First-principles data

A neutral Pt vacancy in PtPd3Ga4 (R3) (32-atom cell, from the pure elements) was studied in HSE (remark: doubtful: it includes the strain energy of another functional's geometry), where its formation energy equals 2.19 eV.
Within r²SCAN, a neutral Pd vacancy in Ca2MgPd2 (Immm) (Pd-rich) is found to have a formation energy of 1.94 eV.
Within r²SCAN, a neutral Al vacancy in Sr3Al2Sn2 (Immm) (Al-rich) is found to have a formation energy of 1.36 eV.
A neutral Y vacancy (18-fold site) in Y3Cu9Al2 (C2/m) (28-atom cell, from the pure elements) was studied in r²SCAN, where its formation energy equals 3.60 eV.
A neutral Ir self-interstitial in AgGa4Ir3La2 (P-4m2) (30-atom supercell, elemental reference states) was studied in r²SCAN, where its formation energy equals 0.70 eV.
A neutral missing S atom in Cu2HgIn2S5 (Cm) (under S-rich growth conditions, 2a site at x = 0.9, y = 0, z = 0.12) was studied in r²SCAN, where its formation energy equals 1.37 eV.
Within r²SCAN, a neutral Sn self-interstitial in Pb4SSnTe4 (C2/m) (30-atom supercell, elemental reference states) is found to have a formation energy of 2.58 eV.
Within r²SCAN, a neutral La self-interstitial in LaP2Rh2 (P3_221) (30-atom supercell, elemental reference states) is found to have a formation energy of 3.09 eV.
Neutral S on the Se site (site 1 of 5) in Ga4In4S3Se5 (P3m1) (48-atom supercell, elemental reference states) was studied in N12 (remark: doubtful: it includes the strain energy of another functional's geometry), where its formation energy equals -0.14 eV.
Within BLYP, a neutral missing In atom in InRh7 (Fm-3m) (in the indium-rich limit, using a cell of 32 atoms) (remark: doubtful: it includes the strain energy of another functional's geometry) is found to have a formation energy of 0.21 eV.
A neutral missing Hf atom in C5HfTi4 (I4/m) (40-atom supercell, elemental reference states) was studied in TPSS (remark: doubtful: it includes the strain energy of another functional's geometry), where its formation energy equals 8.97 eV.
A neutral Te vacancy in MgCdTe2 (I-42d) (Te-rich) was studied in r2SCAN+rVV10, where its formation energy equals 3.19 eV.
Within GGA-PBEsol, a neutral missing K atom (site 2 of 3) in Au2CsK3Sb2 (Pm) (32-atom supercell, elemental reference states) is found to have a formation energy of 1.26 eV.
Within r²SCAN, a neutral missing S atom in kesterite Ag2GeS4Zn (I-4) (S-rich) is found to have a formation energy of 2.02 eV.
Within HSE, a neutral missing Ir atom (12-fold site) in Ge3Ir6SiY (P-6m2) (33-atom supercell, elemental reference states) (remark: doubtful: it includes the strain energy of another functional's geometry) is found to have a formation energy of 1.52 eV.
Within GGA-PBEsol, a neutral missing Pt atom (site 3 of 3) in Co3Pt5 (Cmmm) (in the cobalt-rich limit, using a cell of 32 atoms) is found to have a formation energy of 1.83 eV.
Neutral Zn on the Bi site in BiTi6Zn (Pm-3) (32-atom supercell, elemental reference states) was studied in HSE (remark: doubtful: it includes the strain energy of another functional's geometry), where its formation energy equals 0.17 eV.
Within r2SCAN+D3(BJ), a neutral Cd interstitial in Cd3Zn2S5 (Imm2) (30-atom cell, from the pure elements) is found to have a formation energy of 3.46 eV.
Within BLYP, a neutral Ba self-interstitial in BaCaPd10 (Pmmm) (24-atom supercell, elemental reference states) (remark: doubtful: it includes the strain energy of another functional's geometry) is found to have a formation energy of 3.26 eV.
A neutral missing Al atom (site 1 of 2) in Al3N7Sc4 (C2/m) (42-atom supercell, elemental reference states) was studied in GGA-PBEsol (remark: doubtful), where its formation energy equals 7.77 eV.
Neutral Ni on the Cr site in CrNi3 (P6_3/mmc) (in the nickel-rich limit, using a cell of 24 atoms) was studied in GGA-PBEsol, where its formation energy equals 0.00 eV.
Neutral La on the Ca site (next to 12 Ca) in Ca3La2 (R-3m) (in the calcium-rich limit, using a cell of 35 atoms) was studied in DFT-LDA (remark: doubtful: it includes the strain energy of another functional's geometry), where its formation energy equals 0.35 eV.
Within r2SCAN+rVV10, a neutral missing Ru atom in MgRuSb (P4/nmm) (Ru-rich) is found to have a formation energy of 0.65 eV.
A neutral missing Pd atom (next to 6 Ag, 2 Mg and 4 Pd) in Ag5MgPd6 (C2/m) (36-atom supercell, elemental reference states) was studied in r2SCAN+D3(BJ), where its formation energy equals 1.36 eV.